| compound | symmetry | system | method | result |
|---|---|---|---|---|
| MgGaAlO4 | P4122 | Li on Mg's site | r2SCAN, against HSE06's band edges | acceptor ionisation energy (EA − EV) 1.73 eV; depth of the deepest CTL from the closest band edge 1.73 eV |
| Ga3Al2PAs4 | Cm | - | WC | calculated band gap 1.22 eV |
| CaPbSe2 | P4/mmm | - | r2SCAN shifted to the HSE06 gap + SOC | refractive index extrapolated to infinite wavelength 3.81; ε_inf 14.5; refractive index at 589 nm 3.86; zero-frequency electronic birefringence Δn(0) 0.184; birefringence at a wavelength of 589 nm 0.150; optical absorption edge at 1 μm⁻¹ (direct transitions only) 0.44 eV |
| 2H-WS2 | P63/mmc | temperature: 300, mass of: W, mass: 96.0 | Boltzmann equation in r2SCAN+rVV10, with W's mass set to 96 | Tr(κph)/3 at T = 300 K from the phonon Boltzmann equation at the r2SCAN level, with one atomic species assigned a different mass 91.47 W/(m·K); r2SCAN Boltzmann-transport lattice thermal conductivity κl along the best-conducting direction at 300 K after mass substitution on one element 136.11 W/(m·K); lowest directional κL at 300 K (r2SCAN, phonon BTE, mass of one element altered) 2.19 W/(m·K); ratio of maximum to minimum directional lattice thermal conductivity at 300 K from the Boltzmann transport equation with r2SCAN and an altered atomic mass for one element 62.24; direction-averaged κL at 300 K without isotope scattering (r2SCAN phonon BTE, modified atomic mass for one element) 95.64 W/(m·K); r²SCAN BTE mode-averaged phonon linewidth normalized by frequency at 300 K with mass substitution on one element 0.20 % |